First-principles data

## HgZn3S4 [Pmn21], (010) surface, ending in Zn2S2 over S
DFT-r2SCAN results
perpendicular relaxation of the outermost zinc atoms away from the slab's central plane: -0.55 Å
perpendicular relaxation of the outermost sulfur atoms away from the slab's central plane: 0.14 Å

## MgSiAsP [Cc], Si vacancy, in the growth that favours it most
r²SCAN with HSE06 band edges results
remark: further charges may be stable
formation energy in the +3 charge state with the Fermi level at the valence band maximum: 1.96 eV
formation energy in the +2 charge state with the Fermi level at the valence band maximum: 1.15 eV
formation energy in the +1 charge state with the Fermi level at the valence band maximum: 1.79 eV
formation energy in the 0 charge state with the Fermi level at the valence band maximum: 2.50 eV
formation energy in the -1 charge state with the Fermi level at the valence band maximum: 4.29 eV
formation energy in the -2 charge state with the Fermi level at the valence band maximum: 6.01 eV

## RhC6N6H3 [P-31m], +2.4% biaxial strain in the (0001) plane
HSE06+BSE results
excitation energy of the lowest-lying bright excitonic state: 6.250 eV
RI at 589 nm (incl. excitons): 1.758

## Y0.5La0.5ScO3/BaTiO3 on a (001) BaTiO3 substrate
a dielectric-dependent hybrid + spin-orbit coupling results
remark: this method failed a lab check: barrier for electrons
band offset CBM(BaTiO3) − CBM(La0.5Y0.5ScO3): -2.815 eV

## HfSbPS6 [P6322]
r²SCAN+rVV10 results
net magnetic moment μ: 0.0 Bohr magnetons per atom

## 2H-SiC [P63mc], Sn substitutional on Si, 1 in every 24 substituted
DFT-PBEsol results
strong-absorption onset (α = 10 μm⁻¹): 4.619 eV
reflectivity R(λ = 589 nm): 23.35 %
index of refraction at 589 nm: 2.870
589 nm extinction coefficient: 0.000
index of refraction at 193 nm: 3.665
193 nm extinction coefficient: 2.929

## BaIn6Bi2 [P4/mmm]
r²SCAN+rVV10 results
reflectivity at 450 nm: 72 %
reflectivity at 550 nm: 73 %
reflectivity at 633 nm: 75 %
reflectivity at 650 nm: 75 %

## Be2(NH3)B4N4F4 [R3]
r²SCAN+rVV10 results
net magnetic moment μ: 0.0 Bohr magnetons per atom

## Zr2(PO4)2(SeO4) [Cc]
DFT-r2SCAN results
cell volume per atom: 16 Å³ per atom

## Sc2TiIr3 [P4/mmm]
DFT-r2SCAN results
N(E_F) with SOC: 0.45 per eV per atom
cohesive energy including spin-orbit coupling: 6.34 eV per atom

## TaSi2 on Si(110), with segregated Se
DFT-r2SCAN results
interface energy per unit area: 1.42 J m⁻²

## BaRhIn3Sn [Pmma]
DFT-r2SCAN results
elastic stiffness C44: 35.1 GPa
elastic stiffness C55: 14.4 GPa
elastic stiffness C66: 35.8 GPa

## W6Mo [R-3]
Ziman's formula (on r²SCAN's electron-phonon coupling, with PBEsol's spin-orbit correction) results
temperature coefficient of the phonon-limited resistivity at 300 K (r2SCAN, with any spin-orbit correction): 0.372 % per K

## Y2Pd3 [Immm]
DFT-r2SCAN results
zz component of the Y electric-field-gradient tensor in its principal axis system: -3.64 ×10²¹ V/m²
electric field gradient asymmetry η at the yttrium nucleus: 0.86

## InRhO3 perovskite
DFT-r2SCAN results
remark: without LO-TO splitting
highest phonon wavenumber at q = 0 (without LO–TO splitting): 653 cm-1

## Ba3ZrF10 [Cmcm]
DFT-r2SCAN results
average Ba vibrational frequency ω_av: 102 cm-1
average Zr vibrational frequency ω_av: 250 cm-1
average F vibrational frequency ω_av: 265 cm-1

## Bi4O4Se3 [Amm2], electrons
HSE06 + spin-orbit coupling results
thermoelectric power (TEP) at 900 K with doping of 1e+18 per cubic centimetre: -48 μV K⁻¹
thermoelectric power (TEP) at 900 K with doping of 1e+19 per cubic centimetre: -399 μV K⁻¹
thermoelectric power (TEP) at 900 K with doping of 1e+20 per cubic centimetre: -245 μV K⁻¹
thermoelectric power (TEP) at 900 K with doping of 1e+21 per cubic centimetre: -92 μV K⁻¹

## Au2O(SeO3)2 [Pba2], interstitial Cu atom
DFT-HSE06 results
remark: further charges may be stable
charge-state transition level (2+/1+) referenced to the VBM: 0.84 eV
charge-state transition level (2+/1+) under the CBM: 2.16 eV
charge-state transition level (1+/0) referenced to the VBM: 2.33 eV
charge-state transition level (1+/0) under the CBM: 0.67 eV
charge-state transition level (0/1−) referenced to the VBM: 2.94 eV
charge-state transition level (0/1−) under the CBM: 0.06 eV

## ordered MgSe0.8Te0.2 [R3m]
DFT (LDA) results
cell volume per atom: 27 Å³ per atom

## MnSe [P63mc], neutral Se vacancy, under selenium-rich conditions
DFT-r2SCAN results
formation energy without structural relaxation: 4.83 eV
total magnetic moment change ΔM: 0.0 μ_B

## CO2 [Pbcn]
SCAN+rVV10 results
relative energy E_rel (reference: P42/mnm structure): 5.76 meV/atom

## LaAgMo2O8 [I-4], holes
r²SCAN + spin-orbit coupling results
remark: The holes are so heavy that they may hop rather than move in bands, which the calculation assumes
thermoelectric power (TEP) at 600 K with doping of 1e+18 per cubic centimetre: 821 μV K⁻¹
thermoelectric power (TEP) at 600 K with doping of 1e+19 per cubic centimetre: 623 μV K⁻¹
thermoelectric power (TEP) at 600 K with doping of 1e+20 per cubic centimetre: 424 μV K⁻¹
thermoelectric power (TEP) at 600 K with doping of 1e+21 per cubic centimetre: 228 μV K⁻¹

## AgAuSe2 [C2/m], using the AgAuS2 cell parameters
DFT-PBEsol results
density of states within about 0.2 eV of the Fermi energy: 0.220 states/eV per atom
average v_F: 5.009 10⁵ m/s

## CaMgAuAl [C2/m]
DFT-r2SCAN results
⟨V_Bader⟩(Ca): 14.8 Å^3
⟨V_Bader⟩(Mg): 13.5 Å^3
⟨V_Bader⟩(Au): 42.6 Å^3
⟨V_Bader⟩(Al): 16.9 Å^3